First-principles data

Ag2Ba3Mg4 (C2/m) was studied in r²SCAN, where its unit cell volume equals 608.8 Å³ and its number of atoms in the cell equals 18. Within MACE-MPA-0 (machine-learned potential), ILaNa2O6 (R-3) is found to have a cell volume (hexagonal axes) of 426.4 Å³ and a number of atoms in the cell of 30. Within PBE+D3, 2H-S2Sn (P-3m1) is found to have a cell volume of 69.79 Å³ and a number of atoms in the cell of 3. Within r²SCAN, Zr4Nb2In3C3 (C2/c) is found to have a cell volume V (Z = 4) of 835.7 Å³ and a volume per atom of 17.41 Å³. BBeCo3Sc (P6/mmm) was studied in r²SCAN, where its volume of the unit cell (12 atoms) equals 130.3 Å³. Within r²SCAN, CoIr (P4/mmm) is found to have a unit cell volume (2 atoms) of 25.26 Å³ and a volume per atom of 12.63 Å³. Cl5Cs3Li2 (P-4m2) was studied in r²SCAN, where its unit cell volume equals 586.6 Å³, its number of formula units Z equals 2 and its volume per atom equals 29.33 Å³. LiO3Ta (R-3c) was studied in r2SCAN+U, where its cell volume V (hexagonal axes, 30 atoms) equals 318.3 Å³ and its volume per atom equals 10.61 Å³. ordered Ca3BiAs0.5P0.5 (P2_1/c) was studied in r2SCAN+rVV10, where its unit-cell volume equals 632.4 Å³ and its number of atoms in the cell equals 20. SiGe (P63/mmc) was studied in PBEsol, where its volume of the unit cell equals 70.30 Å³ and its number of atoms in the cell equals 4. CoMnN4Si2 (P2_1) was studied in r²SCAN, where its volume of the unit cell equals 166.6 Å³ and its number of atoms in the cell equals 16. CuEuP2Pd (I-4m2) was studied in r²SCAN, where its cell volume equals 165.2 Å³ and its number of atoms in the cell equals 10.